Calculated properties

formula	space group	method	remark	energy of mixing from HgGaAlS3Se and HgGaAlTe3Se in the P1 structure [meV/atom]
triclinic HgGaAlTeS2Se	P1	r²SCAN+D3(BJ)	doubtful: it includes the strain energy of another functional's geometry	12.26